DFT results

PBEsol run on AlZn3V3(0001) surface (P63/m), 10.9 Å film finished: density of states within about 0.2 eV of the Fermi level = 0.779 states/eV per atom
r2SCAN run on GaZr3 (P63/mmc) finished: density of states within about 0.2 eV of the Fermi level = 0.840 states/eV per atom